[r²SCAN] tetragonal EuAu2Si2 in I4/mmm: bulk modulus = 104 GPa
[r2SCAN+U] monoclinic Na3FeO3 in P21/c: bulk modulus = 67 GPa
[r2SCAN+rVV10] monoclinic CsEuPSe4 in P21/m: bulk modulus = 18 GPa
[r2SCAN+U] jacobsite (Mn ferrite): bulk modulus = 172 GPa; vs experiment: bulk modulus 185 GPa (spinel)
[r2SCAN+rVV10] tetragonal LaTaS4 in I41/amd: bulk modulus = 56 GPa
[r²SCAN] tetragonal Sc5RuAg4 in P4/mmm: bulk modulus = 98 GPa
[r²SCAN] rhombohedral zirconium thallium carbide in R-3m: bulk modulus = 125 GPa
[r²SCAN] B2 ZrZn: bulk modulus = 115 GPa
[r²SCAN] URuSb2 in P4/nmm: bulk modulus = 85 GPa
[r²SCAN] orthorhombic Sc2Rh3Ir3 in Pmmm: bulk modulus = 234 GPa
[r²SCAN] tetragonal Nb4CoNi in P4/mcc: bulk modulus = 205 GPa
[r²SCAN] tetragonal IrPd3Pt4 in I4/mmm: bulk modulus = 248 GPa